DFT (r2SCAN) predicts that GeS₃Sc₈Se₄ (space group R3̄m, rhombohedral) has a formation energy from the elements of -1.85 eV per atom.

r2SCAN+U gives InNiO₆Pu (space group P3̄1c, trigonal) an electron effective mass in the ab plane of 3.8 m₀ and an electron effective mass along c of 10 m₀.

DFT (r2SCAN) predicts that Fe₃Se₈Ta₂ (space group Pbam, orthorhombic) has a density of states at the Fermi energy including spin-orbit interaction of 0.18 per eV per atom.

DFT (r2SCAN) predicts that CoMnZn₂ (space group I4/mmm, tetragonal) has a formation energy from the elements of -0.12 eV per atom.

rSCAN predicts that InMgPtZn (space group F4̄3m, cubic) has a mean atomic volume of 17.1 Å³/atom.

DFT (r2SCAN) predicts that CaGaNY₂ (space group P4/mmm, tetragonal) has a main component V_zz of the EFG tensor at Ga of 1.52 ×10²¹ V/m², a Ga-site field-gradient asymmetry parameter of 0.00, a size of the Ga NMR quadrupolar coupling C_Q of 6.28 MHz, a maximum gallium nuclear quadrupole resonance (NQR) frequency of 3.14 MHz, a main component V_zz of the EFG tensor at N of 0.17 ×10²¹ V/m² and a N-site field-gradient asymmetry parameter of 0.00.

DFT (r2SCAN) predicts that thallium(I) phosphate (space group P6₃, hexagonal) has a maximum longitudinal piezoelectric stress coefficient of 0.38 C m⁻², a longitudinal piezoelectric d constant maximised over direction of 8.3 pC/N, a largest shear piezoelectric strain coefficient of 5.1 pC/N, an absolute value of the hydrostatic piezoelectric charge coefficient of 12.5 pC/N, a maximum longitudinal piezoelectric voltage coefficient of 51.3 mV m/N and a square of the maximum thickness-mode electromechanical coupling factor of 2.2 %.

DFT (r2SCAN) predicts that Ni3TeO6 (space group Ia-3) has a ρ of 6.22 g cm⁻³, a formation energy with respect to competing phases of 37 meV atom⁻¹ and an atomisation energy per atom of 4.47 eV per atom.

hybrid DFT (HSE06) gives Ge₂MgTb₂ (space group P4/mbm, tetragonal) an intrinsic Seebeck coefficient at room temperature of 2 uV/K, an intrinsic Seebeck coefficient at 600 K of 4 uV/K and an intrinsic Seebeck coefficient at 900 K of 5 uV/K.

DFT (r2SCAN) predicts that GeV₅ (space group Cmmm, orthorhombic) has a net magnetization of 0.00 Bohr magnetons per atom.

r2SCAN+U predicts that GdNi₂O₄ (space group Fd3̄m, cubic) has a Gd local moment of 6.80 μB, a Ni local moment of 1.49 μB and an O local moment of -0.05 μB.

DFT (r2SCAN) gives CrGaO₆Pt (space group P4₂nm, tetragonal) (temp. 300 K) a 50% quantile of the κ_L-weighted phonon frequency distribution for a 100 nm grain size of 111 1/cm and a 90% quantile of the κ_L-weighted phonon frequency distribution for a 100 nm grain size of 223 1/cm.

DFT (r2SCAN) gives CaDyLuTa2WN6 (space group C2221) (temperature: 300) a κ_ph ∥ c (300 K, BTE, r2SCAN) of 20.92 W/mK.

DFT (r2SCAN) gives NiOsSb₂Ti₂ (space group I4̄2d, tetragonal) an electron effective mass in the ab plane of 0.95 m₀ and an electron effective mass along c of 1.8 m₀.

r2SCAN+rVV10 predicts that Ag₅Br₁₂Pu (space group C2/m, monoclinic) has a 4d-projected electron count per Ag site in the occupied bands of 9.7, a DOS-weighted average of E − E_VBM over occupied Ag 4d states of -2.93 eV, a 6d-projected electron count per Pu site in the occupied bands of 2.2, a 5f-projected electron count per Pu site in the occupied bands of 5.0, a DOS-weighted average of E − E_VBM over occupied Pu 5f states of -1.64 eV and a 4p-projected electron count per Br site in the occupied bands of 5.3.

r2SCAN+rVV10 predicts that C₁₆H₁₀BrN₄O₃Re (space group P1̄, triclinic) has a nearest-neighbour bond length d(C–H) of 1.08 Å, a nearest-neighbour bond length d(C–O) of 1.15 Å, a nearest-neighbour bond length d(C–N) of 1.32 Å, a smallest carbon–carbon separation d_min of 1.35 Å, a nearest-neighbour bond length d(Re–C) of 1.90 Å and a nearest-neighbour bond length d(H–Br) of 2.63 Å.